Calculated properties

| formula | space group | case | theory | remark | result |
|---|---|---|---|---|---|
| WNi2 | P6/mmm | - | WC | - | wavenumber of the lowest-lying optical phonon at the Brillouin zone centre (negative if imaginary) 116.5 cm-1 |
| Ba2ScO3F | P4/nmm | - | SevenNet-l3i5 (machine-learned potential) | - | wavenumber of the lowest-lying optical phonon at the Brillouin zone centre (negative if imaginary) 43.14 cm-1 |
| GaSbO4 (gallium antimonate) | P2_1/c | - | PBEsol | - | wavenumber of the lowest-lying optical phonon at the Brillouin zone centre (negative if imaginary) 115.7 cm-1 |
| CdIr2Sn2 | P-3m1 | ε_biax = +3% in the (0001) plane, all other strains zero | PBEsol | - | wavenumber of the lowest-lying optical phonon at the Brillouin zone centre (negative if imaginary) 66.02 cm-1 |
| Ba2OsBiO6 | R-3 | +1.5% strain along the [1-100] axis, no transverse cell relaxation | r2SCAN | not the ground state | wavenumber of the lowest-lying optical phonon at the Brillouin zone centre (negative if imaginary) 45.99 cm-1 |
| Ca2TaO4 | I4/mmm | under 2 GPa | MACE-MPA-0 (machine-learned potential) | - | wavenumber of the lowest-lying optical phonon at the Brillouin zone centre (negative if imaginary) -98.35 cm-1 |
| WC-type molybdenum monophosphide | - | (11-20) in-plane biaxial strain of -3% | r2SCAN | - | wavenumber of the lowest-lying optical phonon at the Brillouin zone centre (negative if imaginary) 423.5 cm-1 |
| Ti3CuN | P6_3/mmc | - | PET-OMat-S (machine-learned potential) | - | wavenumber of the lowest-lying optical phonon at the Brillouin zone centre (negative if imaginary) -67.52 cm-1 |
| LaRu2GeP | I4mm | (001) in-plane biaxial strain of +1% | HSE06 | - | wavenumber of the lowest-lying optical phonon at the Brillouin zone centre (negative if imaginary) 115.7 cm-1 |
| CaIn2Se4 | Fd-3m | - | PBEsol | - | wavenumber of the lowest-lying optical phonon at the Brillouin zone centre (negative if imaginary) 38.88 cm-1; isotropic average of the lattice thermal conductivity tensor at 300 K 1.475 W m-1 K-1; lattice thermal conductivity (κ_xx + κ_yy + κ_zz)/3 at 300 K with one isotope per element 1.478 W m-1 K-1 |
| NaBO2 (sodium metaborate) | Cmc2_1 | uniaxially strained by +3% along [010] | r2SCAN | - | wavenumber of the lowest-lying optical phonon at the Brillouin zone centre (negative if imaginary) 53.10 cm-1 |
| MgLaPtAu | R3m | - | PBEsol | - | wavenumber of the lowest-lying optical phonon at the Brillouin zone centre (negative if imaginary) 81.09 cm-1; ρ_ab (phonon-limited, 300 K) 12.65 μΩ cm; ρ_c (phonon-limited, 300 K) 27.74 μΩ cm; electron-phonon coupling strength λ 0.274; electron mean free path (EMFP) at 300 K 11.32 nm |
| ZrSe2Br2 | C2/m | (001) in-plane biaxial strain of -3.6% | r2SCAN+D3(BJ) | - | wavenumber of the lowest-lying optical phonon at the Brillouin zone centre (negative if imaginary) 63.90 cm-1 |
| SrCaSn2O6 | Pmc2_1 | in the unit cell of SrCaPb2O6 | PBEsol | - | wavenumber of the lowest-lying optical phonon at the Brillouin zone centre (negative if imaginary) 83.52 cm-1; direction-averaged optical dielectric constant 4.944; zero-frequency electronic refractive index (directional average) 2.224 |
| MnP-type vanadium(II) sulfide | - | (001) in-plane biaxial strain of +1% | PBEsol | - | wavenumber of the lowest-lying optical phonon at the Brillouin zone centre (negative if imaginary) 114.8 cm-1 |
| Hg7Se2Te5 | R3m | - | PBEsol | - | wavenumber of the lowest-lying optical phonon at the Brillouin zone centre (negative if imaginary) 13.23 cm-1 |
| Pb3GeS4 | R-3m | - | PET-MAD-S 1.6 (machine-learned potential) | - | wavenumber of the lowest-lying optical phonon at the Brillouin zone centre (negative if imaginary) -70.46 cm-1 |
| TaZrWMo | P4mm | - | PBEsol | - | wavenumber of the lowest-lying optical phonon at the Brillouin zone centre (negative if imaginary) 108.5 cm-1; ρ_ab (phonon-limited, 300 K) 13.57 μΩ cm; ρ_c (phonon-limited, 300 K) 14.88 μΩ cm; electron-phonon coupling strength λ 0.755; electron mean free path (EMFP) at 300 K 4.569 nm |
| Cu2Ga2Se3S | C2 | - | PET-OMat-S+D3(BJ) (machine-learned potential) | - | wavenumber of the lowest-lying optical phonon at the Brillouin zone centre (negative if imaginary) 55.05 cm-1 |
| MgCdZn2Te4 | R3m | - | PET-MAD-S 1.6 (machine-learned potential) | - | wavenumber of the lowest-lying optical phonon at the Brillouin zone centre (negative if imaginary) 26.45 cm-1; isotropic average of the lattice thermal conductivity tensor at 300 K 6.359 W m-1 K-1; κ_ph(300 K) perpendicular to the c axis 7.522 W m-1 K-1; κ_L along the c axis at 300 K 4.033 W m-1 K-1; lattice thermal conductivity (κ_xx + κ_yy + κ_zz)/3 at 300 K with one isotope per element 6.562 W m-1 K-1 |
| MgGeP2O8 | C2/m | - | r2SCAN | - | wavenumber of the lowest-lying optical phonon at the Brillouin zone centre (negative if imaginary) 157.6 cm-1; direction-averaged optical dielectric constant 2.907; zero-frequency electronic refractive index (directional average) 1.705 |
| Ca2MgN2 | C2/m | ε_biax = +1% in the (001) plane, all other strains zero | r2SCAN | - | wavenumber of the lowest-lying optical phonon at the Brillouin zone centre (negative if imaginary) 143.3 cm-1 |
| Ti3Pt | Pm-3n | (111) in-plane biaxial strain of +2% | LDA | - | wavenumber of the lowest-lying optical phonon at the Brillouin zone centre (negative if imaginary) 114.2 cm-1 |
| TaRuO4 | Cmmm | - | HSE06 | - | wavenumber of the lowest-lying optical phonon at the Brillouin zone centre (negative if imaginary) 62.35 cm-1 |